First-principles data

| Crystal | Space group | Theory | Remark | Result |
|---|---|---|---|---|
| Na₃NiO₂ | P4₂/mnm | N12-SX | another spin order may be lower | magnetic moment per formula unit 1.00 μB |
| Sr₂Cu₃FeO₅ | Cmcm | r2SCAN+U | - | magnetic moment per formula unit 0.00 μB |
| MgScHfN₃ | P3₁12 | DFT (r2SCAN) | - | magnetic moment 0.00 μB/formula unit |
| In₂Se₂S | R3m | DFT (r2SCAN) | - | net moment 0.00 μB/formula unit |
| B2 TiFe | - | DFT-PBEsol | - | net magnetic moment 0.00 μB per formula unit |
| CrFe₄Ir₄ | I4/mmm | mBEEF | another spin order may be lower | total magnetic moment 14.34 μB per formula unit |
| BaZn2Sb2 | Pnma | DFT-PBE | - | magnetic moment 0.00 μB/formula unit |
| LiCuCoF₆ | P4₂nm | r2SCAN+U | - | net magnetic moment 0.00 μB per formula unit |
| CoSb16Si15Te48 | R3 | r2SCAN+rVV10 | the magnetic order is undecided | total spin moment 0.00 μB/formula unit |
| LuOBr | P4/nmm | DFT (r2SCAN) | - | magnetic moment 0.00 μB/formula unit |
| Fe4IrPdGe2 | P-4m2 | hybrid DFT (HSE06) | doubtful: it relaxed to a cell whose proportions differ from the given one's by over 8%; another spin order may be lower | total spin moment per formula unit 11.84 μB |
| In₂PbFeCl₆ | R3̄ | hybrid DFT (HSE06) | another spin order may be lower | net magnetic moment 4.0 μB per formula unit |
| CsCdBr₃ | Pnma | r2SCAN+rVV10 | - | total magnetization per formula unit 0.00 Bohr magnetons |
| FeCr₂O₄ | Fd3̄m | revPBE+D3 | D3 may have made this false | total magnetic moment 1.00 μB per formula unit |
| V₆O₁₃ | C2/m | r2SCANh | - | magnetic moment 4.00 μB/formula unit |
| Li₂CrO₃ | P1̄ | r2SCAN+U | - | total magnetic moment 0.00 μB/formula unit |